DFT results

## monoclinic Ca5Bi2 [C2/c, no. 15]
r2SCAN+rVV10 results
6s orbital population per Bi atom (occupied states): 1.9
DOS-weighted average of E − EF over occupied Bi 6s states: -11.24 eV
6p orbital population per Bi atom (occupied states): 4.9
DOS-weighted average of E − EF over occupied Bi 6p states: -2.75 eV

## monoclinic CuCr3(PO4)4 [Pm, no. 6], at 600 K
r2SCAN+U results
median mean free path of heat-carrying phonons: 30 nm
median vg (heat carriers): 3.8 km/s
median relaxation time τ of the heat carriers: 7.9 ps

## Y2CN2O2 [P63/mmc], +2.25% uniaxial strain along [0001], other dimensions held
HSE06 results
calculated band gap Eg: 5.14 eV

## CuTa4Te4Se4 [F-43m]
r2SCAN results
3d orbital population per Cu atom (occupied states): 9.7
DOS-weighted average of E − EF over occupied Cu 3d states: -2.47 eV
5d orbital population per Ta atom (occupied states): 3.9
DOS-weighted average of E − EF over occupied Ta 5d states: -2.47 eV
5s orbital population per Te atom (occupied states): 1.8
DOS-weighted average of E − EF over occupied Te 5s states: -11.04 eV